We ran r²SCAN on KAlP (C2/m, no. 12) and found that its unit cell volume is 287.6 Å³, its number of atoms in the cell is 12 and its volume per atom is 23.97 Å³.
We ran r²SCAN on U₂Mo (Fmmm, no. 69) and found that its unit cell volume is 226.1 Å³ and its number of atoms in the cell is 12.
We ran rev-vdW-DF2 on GeBi₂Te₄ (R3̄m, no. 166) and found that its unit cell volume (hexagonal axes, 21 atoms) is 681.8 Å³ and its volume per atom is 32.47 Å³.
We ran PET-OMAD-S (machine-learned potential) on PtAl₄ (I4/mmm, no. 139) and found that its conventional cell volume is 154.1 Å³ and its number of formula units Z is 2.
We ran PET-OMAD-S+D3(BJ) (machine-learned potential) on ZnSiN2 (R3m) and found that its conventional cell volume (hexagonal axes) is 123.1 Å³ and its number of atoms in the cell is 12.
When Ir₂MgAl (P4/mmm, no. 123) is calculated with MACE-MPA-0 (machine-learned potential), the unit cell volume is 57.24 Å³ and the number of atoms in the cell is 4.
We ran r2SCAN+U on Co₂(SO₄)₂(OH)·H₂O (P1, no. 1) and found that its unit cell volume (Z = 1) is 171.0 Å³.
When ScAg₂O₄ (I4₁/a, no. 88) is calculated with SevenNet-l3i5 (machine-learned potential), the unit cell volume (28 atoms) is 337.8 Å³.
We ran r²SCAN on Hf₂Nb₂Mn₆GaAl (R3m, no. 160) and found that its unit cell volume (hexagonal axes) is 558.0 Å³ and its number of formula units Z is 3.
When Al₃As₃Si₃Se₂S (P31m, no. 157) is calculated with HSE06+D3, the volume of the unit cell is 285.3 Å³ and the number of formula units Z is 1.
When Sc3RhIn3Si2 (P-62m) is calculated with PET-OMAD-S (machine-learned potential), the unit cell volume is 170.4 Å³ and the number of atoms in the cell is 9.
When Ga₃InN₄ (R3m, no. 160) is calculated with GGA-PBEsol, the unit-cell volume (hexagonal axes, 24 atoms) is 296.7 Å³.
When Cs₃K₂PuF₉ (P3̄m1, no. 164) is calculated with r²SCAN, the cell volume (Z = 1) is 344.2 Å³ and the volume per atom is 22.95 Å³.
We ran optB88-vdW on CdSn3O4 (P4mm) and found that its volume of the unit cell is 150.9 Å³ and its number of formula units Z is 1.
When lanthanum ditelluride (Pma2, no. 28) is calculated with r²SCAN, the volume of the unit cell (Z = 4) is 391.3 Å³ and the volume per atom is 32.61 Å³.
We ran r²SCAN on MgCdCl₂ (C2/m, no. 12) (remark: doubtful: it relaxed to a cell whose proportions differ from the given one's by over 8%) and found that its cell volume V is 217.5 Å³, its number of atoms in the cell is 8 and its volume per atom is 27.19 Å³.